We ran DFT-PBE on LaScY2O6 [P3m1] and found that its unit cell volume (Z = 1) is 138.4 Å³ and its volume per atom is 13.84 Å³.
We ran WC on AlTaO4 [Cmmm] and found that its unit cell volume is 124.3 Å³ and its number of atoms in the cell is 12.
When LiBi₄Br₅ [Cm] is calculated with HSEsol, the unit cell volume (Z = 2) is 706.8 Å³.
When Ba₂AgReO₆ [Fm3̄m] is calculated with DFT-r2SCAN, the unit cell volume (Z = 4) is 601.2 Å³.
When Sr₂Se₃ [P1̄] is calculated with AM05, the unit cell volume (Z = 1) is 147.8 Å³.
When Cs2OsCl6 [Fm-3m] is calculated with MACE-MPA-0 (machine-learned potential), the unit cell volume is 1198 Å³, the number of formula units Z is 4 and the volume per atom is 33.29 Å³.
We ran r²SCAN+U on Co₃(C₂O₄)(SeO₃)₂ [C2/m] and found that its unit cell volume (34 atoms) is 418.2 Å³.
We ran DFT-PBE on Cd2PCl [R-3m] and found that its unit cell volume (hexagonal axes, 12 atoms) is 277.6 Å³.
We ran MACE-MPA-0 (machine-learned potential) on AuCdGaTe₃ [P1] and found that its unit cell volume is 198.4 Å³ and its number of atoms in the cell is 6.
When Fe₇Pd₆ [Pbam] is calculated with DFT-r2SCAN, the unit cell volume (26 atoms) is 351.5 Å³.
When CaMgAl [Imma] is calculated with optB88-vdW, the unit cell volume (Z = 4) is 289.2 Å³.
We ran PET-OMat-S (machine-learned potential) on YSn₂N₃ [P3̄m1] and found that its unit cell volume is 88.47 Å³ and its number of formula units Z is 1.
When Os3Ga2B2 [Cmmm] is calculated with DFT-PBE, the unit cell volume (Z = 2) is 169.0 Å³.
When RbCoF₄ [P2₁/c] is calculated with r²SCAN+U, the unit cell volume is 179.3 Å³ and the number of atoms in the cell is 12.
We ran DFT-r2SCAN on Ba₈Hf₇TiO₂₄ [C2/m] and found that its unit cell volume (80 atoms) is 1147 Å³.
When Rh₃₆IrSn₂₃ [R3] is calculated with DFT-r2SCAN, the unit cell volume (hexagonal axes) is 3193 Å³ and the number of atoms in the cell is 180.
We ran GFN1-xTB (tight binding) on CSi₂ [I4̄m2] and found that its unit cell volume (12 atoms) is 171.5 Å³.
We ran GFN1-xTB (tight binding) on β-Sn and found that its unit cell volume (4 atoms) is 89.14 Å³.
We ran DFT-r2SCAN on Ni₂CuSi [Fm3̄m] and found that its unit cell volume (16 atoms) is 171.7 Å³.
We ran revPBE+D3 on zircon-type TbPO₄ and found that its unit cell volume is 292.8 Å³, its number of atoms in the cell is 24 and its volume per atom is 12.20 Å³.
When KNaNi₂O₄ [C2/m] is calculated with r²SCAN+U, the unit cell volume (16 atoms) is 172.5 Å³.
We ran r²SCAN+rVV10 on Si4BiAs5 [P-3m1] and found that its unit cell volume (20 atoms) is 494.2 Å³.
When CaAu₂P₄ [Fddd] is calculated with DFT-r2SCAN, the unit cell volume (56 atoms) is 1208 Å³.
When Ir is calculated with DFT-PBE, the unit cell volume is 58.00 Å³ and the number of atoms in the cell is 4.